formula  space group  method  E_g (r2SCAN, no SOC) [eV]  observed
C20H10F2N2O2  P-1  r2SCAN  2.96  -
CuGa2AsSe2  I-4m2  r2SCAN  0.19  -
LiHgAs  Fddd  r2SCAN  0.42  -
Ba2Mg2As3  C2/m  r2SCAN  0.60  -
calcium borohydride diammoniate  Pbcn  r2SCAN  6.22  -
cesium strontium fluoride  R-3c  r2SCAN  7.27  -
Bi2Sn2Te5  P-3m1  r2SCAN  0.60  -
C16H11NOS2  P-1  r2SCAN  2.64  -
κ-alumina  -  r2SCAN  5.99  Al2O3 (α, R-3c): band gap = 8.8 eV (300 K)
LiHfIrSi  F-43m  r2SCAN  1.98  -
C8H12IN3  P-1  r2SCAN  3.65  -
Si  C2/m  r2SCAN  0.82  Si (diamond structure, Fd-3m): band gap = 1.12 eV
Fr2RbYCl6  Fm-3m  r2SCAN  5.62  -
BaCaCdP2  Cmc21  r2SCAN  1.18  -
carbon dioxide  Pa-3  r2SCAN  7.59  -
InPTe4  P-42c  r2SCAN  0.63  -
C6H8KNO4  C2/c  r2SCAN  3.24  -
K4TlI5  I4/m  r2SCAN  3.77  -
C15H18N4O2  P-1  r2SCAN  3.79  -
Zn(AsF6)F  Imma  r2SCAN  4.58  -
C16H13NO2S  Cc  r2SCAN  2.40  -
Ga8As7P  F-43m  r2SCAN  1.10  -
Cs2(HTe)(SeH)  Pm  r2SCAN  2.85  -
Ca3AlP3  Pnma  r2SCAN  1.20  -